Computed values

Ba2H3Cl (P-3m1) / DFT (r2SCAN) / unit cell volume: 123.7 Å³ / number of atoms in the cell: 6 / volume per atom: 20.61 Å³
Ta2NbW3 (Cmmm) / DFT (r2SCAN) / unit cell volume: 403.0 Å³ / number of atoms in the cell: 24
BaPd2P2 (P4/mmm) / rev-vdW-DF2 / unit cell volume: 104.6 Å³ / number of formula units Z: 1
LaVNO (P4/mmm) / PET-OMat-S (machine-learned potential) / unit cell volume (Z = 1): 61.06 Å³